Calculated properties

Rb$_{2}$Np$_{3}$O$_{8}$(TeO$_{3}$)$_{2}$ (space group P-1, triclinic); DFT (r2SCAN); size of the spin moment per neptunium atom with spin-orbit interaction included 0.74 Bohr magnetons
zircon-type ScPO$_{4}$ (space group I4$_{1}$/amd, tetragonal), scandium vacancy (VSc); r2SCAN with HSE06 band edges; full width at half maximum of the emission band at 300 K for electron capture at charge -2 0.79 eV
β-PtO$_{2}$ (space group Pnnm, orthorhombic), carbon incorporated on the oxygen sublattice (CO), atomic chemical potentials pinned by the products of host decomposition; r2SCAN with HSE06 band edges (remark: further charges may be stable); defect formation energy of the 0 charge state for E$_{F}$ at the valence band edge 4.27 eV
TiSi$_{2}$(111) (Fddd) on top of Y$_{3}$Ge$_{4}$(001), coincidence cell 2; r2SCAN+rVV10; work of separation (WoS) 1.98 J/m2; shortest interfacial contact distance 2.44 Å; contact potential difference 1.60 eV